With r2SCAN+D3(BJ), we obtain for Zr₃PtS₈ in P3̄m1, no. 164 (remark: doubtful) a unit cell dimension c of 22.66 Å.
With DFT-PBEsol, we obtain for Co₄Pd in I4/mmm, no. 139 (under biaxial strain of -1.5% in the (100) plane) a unit cell dimension c of 17.01 Å, a volumetric mass density of 10.17 g/cm³, a mean NN distance of 2.417 Å, a distance from cobalt to the closest atom in its first coordination shell of 2.390 Å, a longest Co–neighbour distance in the first coordination sphere of 2.611 Å and an out-of-plane strain normal to (100) of 1.176 %.
Calculations on Li₂CdSiSe₄ in I4̄, no. 82 (uniaxial strain ε = -2.4% along [100]) with hybrid DFT (HSE06) yield a unit cell dimension c of 11.24 Å, a volumetric mass density of 4.042 g/cm³, a mean NN distance of 2.395 Å, a distance from silicon to the closest atom in its first coordination shell of 2.277 Å, a longest Si–neighbour distance in the first coordination sphere of 2.279 Å and a mean transverse normal strain of 0.829 %.
With HSE06+D3, we obtain for H₃SBr in R3m, no. 160 (uniaxial strain ε = +3% along [11̄00]) (remark: doubtful: two programs disagree under rVV10) a unit cell dimension c of 8.840 Å.
With hybrid DFT (HSE06), we obtain for MgPb₃Se₂Te₂ in R3m, no. 160 (under biaxial strain of -3% in the (101̄0) plane) a unit cell dimension c of 41.95 Å, a volumetric mass density of 7.516 g/cm³, a mean NN distance of 2.933 Å, a distance from lead to the closest atom in its first coordination shell of 2.941 Å, a longest Pb–neighbour distance in the first coordination sphere of 3.363 Å and an out-of-plane strain normal to (101̄0) of 4.822 %.
Calculations on AlB2 in P6/mmm (-2% uniaxial strain along [1-100]) with DFT (r2SCAN) yield a unit cell dimension c of 3.268 Å, a volumetric mass density of 3.234 g/cm³, a mean NN distance of 1.917 Å, a distance from boron to the closest atom in its first coordination shell of 1.699 Å, a longest B–neighbour distance in the first coordination sphere of 1.722 Å and a mean transverse normal strain of 0.184 %. In the lab, unstrained AlB2 (AlB2 type, P6/mmm) shows a = 3.01, c = 3.26 Å. In the lab, unstrained AlB2 (hexagonal, P6/mmm) shows a density of 3.19 g/cm³ (X-ray).